Calculated properties

Crystal  Symmetry  Case  Functional  Remark  Result
MoPt2-type VPt2  -  absolute temperature 300 K  r2SCAN meta-GGA  -  median group velocity of heat-carrying phonons along the direction of lowest thermal conductivity 1.7 km/s; τ_median of heat carriers along the axis of smallest κ 12 ps
tetradymite Bi2Te2S  -  Bi 4f XPS peak, reference: bismuth, in space group 166  r2SCAN meta-GGA  -  core-electron binding energy (CEBE) measured from the VB top 157.52 eV; core-level shift 0.52 eV; ΔBE (initial-state contribution) 0.30 eV; screening correction to the initial-state core-level shift 0.22 eV
Sr3MnBr8  C222  -  r²SCAN+U+rVV10  -  energy above hull (E_hull) 84 meV/atom; D_calc 3.57 g cm⁻³
Ca2InAlS5  Cmc21, #36  -  r2SCAN meta-GGA  -  wavenumber of the highest-lying longitudinal polar phonon 525 cm-1
Sc4TiN4  I4/m  -  r2SCAN meta-GGA  without LO-TO splitting  highest Γ-point phonon frequency 600 cm-1
ordered W0.75Mo0.25  Cm, #8  -  r2SCAN meta-GGA  -  partial DOS of W 5d states at E_F per eV and W atom 0.31; partial DOS of Mo 4d states at E_F per eV and Mo atom 0.41
RuBrCl5  C2/c, #15  -  r²SCAN+rVV10  -  E_form -0.6 eV/atom
Ba3Sb2P4  C2/c, #15  -  SevenNet-0 (machine-learned potential)  doubtful: it relaxed to a cell whose proportions differ from the given one's by over 8%; without LO-TO splitting  highest Γ-point phonon frequency 274 cm-1
Rh2Ti4S9  P-3c1, #165  -  r2SCAN meta-GGA  -  principal component of the electric field gradient at the rhodium site -0.20 ×10²¹ V/m²; Rh-site field-gradient asymmetry parameter 0.42
Al5N4  P3m1, #156  -  r2SCAN meta-GGA  -  D_calc 3.14 g cm⁻³; energy relative to competing phases 28 meV/atom; crystal binding energy relative to isolated atoms 5.55 eV/atom; total DOS at the Fermi energy 0.05 per eV per atom
CuAl5Se8  C2, #5  -  r2SCAN meta-GGA  signs depend on the cell's orientation  piezoelectric coefficient d14 0.4 pC/N; piezoelectric coefficient d16 1.6 pC/N; piezoelectric coefficient d21 1.3 pC/N; piezoelectric coefficient d22 -0.8 pC/N; piezoelectric coefficient d23 -0.8 pC/N; piezoelectric coefficient d25 -0.4 pC/N
MgNpTiO6  P-31c, #163  -  r2SCAN meta-GGA  -  atomic volume 11 Å³ per atom
LiAlW4Si7N16  R3m, #160  temperature: 300  r2SCAN meta-GGA  -  directionally averaged lattice thermal conductivity κ_l at 300 K for a monoisotopic composition (Peierls–Boltzmann equation, r2SCAN) 97.37 W/(m K); four-phonon contribution to the total scattering rate of heat-carrying phonons at 300 K (BTE, r2SCAN) 1.6 %; Λ at κ_cum/κ_L = 0.5 (r2SCAN phonon BTE, 300 K) 300.7 nm
amorphous Si93Ca7 oxynitride with 51% N  -  -  r²SCAN+rVV10  a learned potential made the glass  minimum thermal conductivity κ_min at 300 K from the Cahill model 1.3 W/(m K); high-temperature limit of the Cahill-Pohl minimum thermal conductivity 1.8 W/(m K); longitudinal sound speed c_L 7.96 km/s; v_T 4.57 km/s
La2IrSn2  C2/m, #12  -  r2SCAN meta-GGA  -  unscreened plasma frequency 2.34 eV; Fermi velocity v_F (rms) 2.63 ×10⁵ m/s; resistivity–mean free path product (ρλ) 31.2 ×10⁻¹⁶ Ω m²; minimum plasma energy ħω_p 1.94 eV; largest intraband plasma frequency 2.86 eV; resistivity × MFP along the best axis 23.8 ×10⁻¹⁶ Ω m²
ordered Hg0.25Zn0.75S  P-43m, #215  -  r2SCAN meta-GGA  -  E_form -0.8 eV/atom
C18H4Cl4N4S4  P-1, #2  -  r²SCAN+rVV10  -  S 3p orbital occupancy per atom 3.7; band center ε_3p − E_VBM of occupied S states -4.69 eV; Cl 3p orbital occupancy per atom 5.0; band center ε_3p − E_VBM of occupied Cl states -4.41 eV
Y3PtO  Cmcm  -  r2SCAN meta-GGA  -  electron count per formula unit in the interstitial region 0.14
beta-bismuth iron oxide(100) surface  -  -  r²SCAN+U+rVV10  about 0.4 eV less on a face of like energy  surface EA (semi-local DFT) 3.79 eV; surface semilocal IP 6.00 eV
Ca4Ir2RhPtN4  Fmmm, #69  -  PET-OMat-S (machine-learned potential)  without LO-TO splitting  highest Γ-point phonon frequency 918 cm-1
SrFeGe  P4/nmm, #129  -  r2SCAN meta-GGA  -  B_0 49 GPa
Zr2NbAu  P4/mmm, #123  -  DFT (PBEsol)  -  softest optical mode frequency at q = 0 (negative if unstable) 103.6 cm-1
Sc4Hf3TiN8  R-3m, #166  -  r2SCAN meta-GGA  -  reflectance dip wavelength 490 nm; reflectivity at the dip wavelength 4 %
Zn3In2Se6  R3, #146  -  r²SCAN+rVV10  -  heat capacity per unit mass at constant volume and 298 K 0.291 J/g·K